Calculated properties

Crystal; Space group; Theory; Result
Ca₂TaIr₄Ga₃; P-4m2; r²SCAN; "reflectance at 450 nm 44 %; reflectance at 550 nm 49 %; reflectance at 633 nm 57 %; reflectance at 650 nm 57 %"
Ni₄Cu₅Sn₃; P3m1; OFR2; average DOS within approximately ±0.4 eV of the Fermi level 0.473 states/eV per atom
RbKHgO2; I4mm; r²SCAN; "distance between the nearest mercury and oxygen atoms 1.97 angstrom; distance between the nearest potassium and oxygen atoms 2.70 angstrom; distance between the nearest rubidium and oxygen atoms 2.72 angstrom"
NaMg₂(SO₃)₂(OH)·H₂O; P-1; r²SCAN+rVV10; "single-crystal elastic constant C24 -8.8 GPa; single-crystal elastic constant C25 -2.3 GPa; single-crystal elastic constant C26 0.5 GPa; single-crystal elastic constant C34 -17.7 GPa; single-crystal elastic constant C35 1.7 GPa; single-crystal elastic constant C36 3.9 GPa"